DFT results

Task: estimate the rVV10 result for NbTe2 (R3m).
Answer: lowest zone-centre optic mode frequency (negative when imaginary) 92.44 cm⁻¹

Q: What does r²SCAN+U give for Ba<sub>2</sub>NiMnClF<sub>7</sub> (P2<sub>1</sub>/m)?
A: The first-neighbor distance r(Ni–F) is 1.99 Å, the first-neighbor distance r(Mn–F) is 2.06 Å, the first-neighbor distance r(Ni–Cl) is 2.47 Å and the first-neighbor distance r(Ba–F) is 2.64 Å.

Task: estimate the r²SCAN result for Ti<sub>3</sub>Ru<sub>2</sub> (P4/mmm).
Answer: Ti 3d PDOS per atom integrated over occupied states 2.8, normalized first moment of the occupied Ti 3d projected density of states about E<sub>F</sub> -2.04 eV, Ru 4d PDOS per atom integrated over occupied states 7.4 and normalized first moment of the occupied Ru 4d projected density of states about E<sub>F</sub> -2.94 eV

Task: estimate the PBE0 result for CaMgGe (P-62m) (+2.4% uniaxial strain along [0001], other dimensions held) (remark: doubtful: the run may have ended in a false, metastable or unconverged electronic or spin state).
Answer: lowest photon energy hν with α ≥ 10 μm⁻¹ 1.942 eV, reflectivity at 589 nm 55.16 %, refractive index n (λ = 589 nm) 6.462, imaginary part of the refractive index at 589 nm 1.402, refractive index n (λ = 193 nm) 1.051 and imaginary part of the refractive index at 193 nm 2.004

Q: What does r²SCAN shifted to the HSE06 gap give for Ba<sub>2</sub>Cu<sub>2</sub>O<sub>5</sub> (Pna2<sub>1</sub>)?
A: The zero-frequency electronic refractive index is 2.17, the ε<sub>∞</sub> is 4.71, the refractive index n (λ = 589 nm) is 2.38, the long-wavelength Δn is 0.415, the birefringence at 589 nm is 0.612 and the photon energy at which the direct absorption coefficient reaches 1 μm⁻¹ is 2.71 eV.

Q: What does r²SCAN give for MgBe<sub>13</sub> (Fm-3c)?
A: The unscreened free-electron (Drude) plasma energy is 3.64 eV, the first (lowest) plasmon energy is 18.01 eV, the solar energy absorption of an opaque layer is 44 %, the visible light transmission (VLT) through a 10 nm film is 12 % and the absorptive part ε<sub>2</sub> of the interband dielectric function averaged from 800 to 2500 nm is 17.

Task: estimate the r²SCAN result for Mg<sub>4</sub>CdS<sub>5</sub> (P3m1).
Answer: first-neighbor distance r(Mg–S) 2.45 Å and first-neighbor distance r(Cd–S) 2.52 Å

Q: What does r²SCAN give for TaIrSn (F-43m)?
A: The magnetic moment per atom is 0.00 μB/atom.

Task: estimate the HSE06 with spin–orbit coupling result for electrons in ZnBe3O4 (I-42m).
Answer: thermoelectric power at 300 K and a carrier density of 1e+18 cm⁻³ -391 μV K⁻¹, thermoelectric power at 300 K and a carrier density of 1e+19 cm⁻³ -201 μV K⁻¹ and thermoelectric power at 300 K and a carrier density of 1e+20 cm⁻³ -62 μV K⁻¹

Q: What does r²SCAN give for TaO2 (Pbca) (at 600 K)?
A: The frequency at 50% cumulative lattice thermal conductivity is 67 cm⁻¹ and the frequency at 90% cumulative lattice thermal conductivity is 248 cm⁻¹.

Q: What does PBEsol give for GeCu<sub>2</sub>O<sub>4</sub> (C2/c)?
A: The lowest zone-centre optic mode frequency (negative when imaginary) is 96.10 cm⁻¹.

Task: estimate the r²SCAN+U result for Li<sub>4</sub>Mn<sub>3</sub>O<sub>8</sub> (C2/m).
Answer: average volume per atom 8.9 Å^3/atom

Task: estimate the r²SCAN with hybrid band edges result for a Ga<sub>0.8</sub>Hf<sub>0.2</sub>O<sub>1.6</sub>/WSe<sub>2</sub> monolayer stack (remark: a learned potential made the glass; this method failed its lab check).
Answer: electron injection barrier -0.047 eV and hole injection barrier 3.36 eV

Q: What does r²SCAN give for Y<sub>11</sub>Mg<sub>9</sub>Ni<sub>4</sub> (Cmmm)?
A: The crystallographic density D<sub>x</sub> is 4.04 g cm⁻³, the energy relative to the most stable decomposition products is 5 meV/atom, the E<sub>coh</sub> per atom is 3.51 eV atom⁻¹ and the N(E<sub>F</sub>) is 0.92 per eV per atom.

Task: estimate the r²SCAN result for Mg3Ga9Al2 (Immm).
Answer: Ga 4s PDOS per atom integrated over occupied states 1.2, normalized first moment of the occupied Ga 4s projected density of states about E<sub>F</sub> -6.23 eV, Ga 4p PDOS per atom integrated over occupied states 2.3, normalized first moment of the occupied Ga 4p projected density of states about E<sub>F</sub> -3.90 eV, Al 3p PDOS per atom integrated over occupied states 2.1 and normalized first moment of the occupied Al 3p projected density of states about E<sub>F</sub> -4.63 eV

Q: What does HSE06 give for K6RhF12 (P-1)?
A: The theoretical direct gap E<sub>g</sub>^dir is 2.36 eV.